Cu2SrGeS4 (P3221), Cr_Cu, in the growth that favours it most | r2SCAN with HSE06 band edges | formation energy in the +2 charge state with the Fermi level at the valence band maximum: 0.95 eV | formation energy in the +1 charge state with the Fermi level at the valence band maximum: 0.58 eV | formation energy in the 0 charge state with the Fermi level at the valence band maximum: 1.61 eV | formation energy in the -2 charge state with the Fermi level at the valence band maximum: 6.59 eV | formation energy in the -3 charge state with the Fermi level at the valence band maximum: 8.82 eV
α-Sr3P2O8 (R-3m), Cl_O, site 6c at 0 0 0.33, in the growth that favours it most | r2SCAN with HSE06 band edges | formation energy in the +1 charge state with the Fermi level at the valence band maximum: -0.59 eV | formation energy in the 0 charge state with the Fermi level at the valence band maximum: 4.30 eV | formation energy in the -1 charge state with the Fermi level at the valence band maximum: 8.87 eV
2H-WSe2 (P63/mmc), interstitial C, in the growth that favours it most | r2SCAN+rVV10 with HSE06 band edges | formation energy in the +2 charge state with the Fermi level at the valence band maximum: 4.15 eV | formation energy in the +1 charge state with the Fermi level at the valence band maximum: 3.56 eV | formation energy in the 0 charge state with the Fermi level at the valence band maximum: 3.52 eV | formation energy in the -1 charge state with the Fermi level at the valence band maximum: 4.25 eV | formation energy in the -2 charge state with the Fermi level at the valence band maximum: 5.35 eV
La4Al2O9 (P21/c), Al on La's site, site 4e at 0.47 0.58 0.19, in the growth that favours it most | r2SCAN with HSE06 band edges (remark: further charges may be stable) | formation energy in the 0 charge state with the Fermi level at the valence band maximum: 3.06 eV | formation energy in the -1 charge state with the Fermi level at the valence band maximum: 8.42 eV | formation energy in the -2 charge state with the Fermi level at the valence band maximum: 13.97 eV
1T-PtS2, Br_S, in the growth that favours it most | r2SCAN+rVV10 with HSE06 band edges | formation energy in the +1 charge state with the Fermi level at the valence band maximum: 1.18 eV | formation energy in the -1 charge state with the Fermi level at the valence band maximum: 3.10 eV
orthorhombic Sb2Se3 (Pnma), F on Se's site, site 4c at 0.37 0.25 0.55, in the growth that favours it most | r2SCAN+rVV10 with HSE06 band edges (remark: further charges may be stable) | formation energy in the +1 charge state with the Fermi level at the valence band maximum: -0.19 eV | formation energy in the 0 charge state with the Fermi level at the valence band maximum: 0.90 eV | formation energy in the -1 charge state with the Fermi level at the valence band maximum: 1.83 eV
Y4Ga2O9 (P21/c), interstitial O, in the growth that favours it most | r2SCAN with HSE06 band edges | formation energy in the 0 charge state with the Fermi level at the valence band maximum: 1.43 eV | formation energy in the -1 charge state with the Fermi level at the valence band maximum: 4.37 eV | formation energy in the -2 charge state with the Fermi level at the valence band maximum: 6.29 eV
Cu2ZnIn2S5 (Cm), In vacancy, site 2a at 0.8 0 0.82, in the growth that favours it most | r2SCAN with HSE06 band edges (remark: further charges may be stable) | formation energy in the -2 charge state with the Fermi level at the valence band maximum: 2.65 eV | formation energy in the -3 charge state with the Fermi level at the valence band maximum: 3.45 eV
Mg5SeS4 (I4/mmm), Se_i, in the growth that favours it most | r2SCAN with HSE06 band edges | formation energy in the +2 charge state with the Fermi level at the valence band maximum: 1.79 eV | formation energy in the -1 charge state with the Fermi level at the valence band maximum: 6.91 eV
Rb4Th2P6Se18 (P-1), Va_P, site 2i at 0.22 0.09 0.85, in the growth that favours it most | r2SCAN+rVV10 with HSE06 band edges (remark: further charges may be stable) | formation energy in the +3 charge state with the Fermi level at the valence band maximum: 0.67 eV | formation energy in the +2 charge state with the Fermi level at the valence band maximum: 0.75 eV | formation energy in the +1 charge state with the Fermi level at the valence band maximum: -0.03 eV | formation energy in the 0 charge state with the Fermi level at the valence band maximum: 1.23 eV | formation energy in the -1 charge state with the Fermi level at the valence band maximum: 2.36 eV
PbNa4O4 (P-1), Mg_Na, site 2i at 0.25 0.75 0.99, in the growth that favours it most | r2SCAN with HSE06 band edges (remark: further charges may be stable) | formation energy in the +1 charge state with the Fermi level at the valence band maximum: -1.35 eV | formation energy in the -1 charge state with the Fermi level at the valence band maximum: 4.01 eV
NASICON-type RbZr2P3O12, C_O, site 36f at 0.05 0.21 0.2, in the growth that favours it most | r2SCAN with HSE06 band edges (remark: further charges may be stable) | formation energy in the +4 charge state with the Fermi level at the valence band maximum: -3.50 eV | formation energy in the +3 charge state with the Fermi level at the valence band maximum: -1.71 eV | formation energy in the +1 charge state with the Fermi level at the valence band maximum: 2.47 eV | formation energy in the 0 charge state with the Fermi level at the valence band maximum: 4.42 eV | formation energy in the -1 charge state with the Fermi level at the valence band maximum: 8.43 eV